Task: estimate the r2SCAN result for Ca4La6IrPd39Al10 in Pmm2.
Answer: unit cell volume (60 atoms) 1004 Å³ and volume per atom 16.73 Å³

Q: What does r2SCAN+rVV10 give for platinum ditelluride (PtTe2) in P63/mmc?
A: The unit cell volume (6 atoms) is 190.0 Å³.

Task: estimate the r2SCAN result for Ti8CN3 in P2/m.
Answer: unit cell volume 150.3 Å³ and number of formula units Z 1

Task: estimate the r2SCAN+rVV10 result for C3H5N3O4S in P-1.
Answer: unit cell volume (Z = 2) 314.2 Å³ and volume per atom 9.820 Å³

Q: What does PET-OMat-S (machine-learned potential) give for Sc9NiPd2 in Immm?
A: The unit cell volume (Z = 2) is 500.5 Å³.

Q: What does PBEsol give for cupric sulfide (CuS) in P42/mmc?
A: The unit cell volume (4 atoms) is 69.88 Å³ and the volume per atom is 17.47 Å³.

Q: What does PBE give for YCrV2O6 in C2/c?
A: The unit cell volume (40 atoms) is 450.0 Å³.

Task: estimate the r2SCAN result for YCd2Ga in Pmma.
Answer: unit cell volume (Z = 2) 181.8 Å³

Q: What does HSE06 give for YCuTe2 in P3m1?
A: The unit cell volume is 114.2 Å³, the number of atoms in the cell is 4 and the volume per atom is 28.55 Å³.

Q: What does PBEsol give for In2B2PAs3 in P-4m2?
A: The unit cell volume (Z = 1) is 155.5 Å³.

Task: estimate the r2SCAN+D4 result for Hg3O2I in P-1.
Answer: unit cell volume 274.4 Å³ and number of atoms in the cell 12

Q: What does r2SCAN give for Co3NiMn4 in Im-3m?
A: The unit cell volume is 187.4 Å³ and the number of formula units Z is 2.

Q: What does HSE06+D3(BJ) give for ordered Zr1.5Ti0.5PSe2 in Pm?
A: The unit cell volume is 200.7 Å³ and the number of atoms in the cell is 10.

Q: What does r2SCAN give for Ir3Pt19Cu2Si12 in P-42m?
A: The unit cell volume (Z = 1) is 545.4 Å³.

Q: What does PBEsol give for Al6BAs7 in R3m?
A: The unit cell volume (hexagonal axes) is 905.7 Å³ and the number of formula units Z is 3.

Task: estimate the PBEsol result for Nb2TaVC4 in R-3m.
Answer: unit cell volume (hexagonal axes) 250.8 Å³ and number of atoms in the cell 24

Q: What does N12 give for Cs2O in P42/mnm?
A: The unit cell volume (6 atoms) is 222.0 Å³ and the volume per atom is 36.99 Å³.

Q: What does PBEsol give for NaNbWO6 in P-421m?
A: The unit cell volume is 223.3 Å³ and the number of atoms in the cell is 18.

Q: What does MACE-MPA-0 (machine-learned potential) give for Hf2TiCrC4 in C2/m?
A: The unit cell volume is 173.6 Å³, the number of formula units Z is 2 and the volume per atom is 10.85 Å³.

Task: estimate the HSEsol+SOC result for InSnSb in P63mc.
Answer: unit cell volume (6 atoms) 170.7 Å³ and volume per atom 28.44 Å³

Task: estimate the vdW-DF2 result for ordered Cu2ZrSe1.5S1.5 in Cm.
Answer: unit cell volume (24 atoms) 559.0 Å³

Task: estimate the PET-OMat-S (machine-learned potential) result for GeSi3O8 in C2/m.
Answer: unit cell volume 202.8 Å³ and number of formula units Z 2

Q: What does PET-OMAD-S (machine-learned potential) give for CaIn2Si2 in P-3m1?
A: The unit cell volume is 118.6 Å³ and the number of formula units Z is 1.

Task: estimate the r2SCAN+rVV10 result for CsGeIO6 in P312.
Answer: unit cell volume 148.8 Å³ and number of formula units Z 1

Q: What does optB86b-vdW give for ordered HfTa0.5Nb0.5C2 in P2/m?
A: The unit cell volume (8 atoms) is 94.12 Å³ and the volume per atom is 11.77 Å³.

Task: estimate the HSE06 result for BaLuCuSeS2 in Cmcm.
Answer: unit cell volume 574.3 Å³, number of formula units Z 4 and volume per atom 23.93 Å³

Task: estimate the LDA result for Mg2HgIn2Pb in Pm.
Answer: unit cell volume 276.1 Å³ and number of formula units Z 2

Task: estimate the r2SCAN result for Li2Al2SSe3 in C2.
Answer: unit cell volume 356.8 Å³ and number of formula units Z 2

Q: What does r2SCAN+rVV10 give for GaB2N3 in Cmcm?
A: The unit cell volume (24 atoms) is 235.0 Å³.

Q: What does r2SCAN give for WNb in Pm-3m?
A: The unit cell volume is 33.67 Å³ and the number of formula units Z is 1.

Task: estimate the PBEsol result for ordered Hf0.5Zr0.25Ti0.25N in C2/m.
Answer: unit cell volume 176.3 Å³ and number of atoms in the cell 16

Task: estimate the rVV10 result for InGa2TeSe2 in P3m1.
Answer: unit cell volume 351.0 Å³ and number of formula units Z 2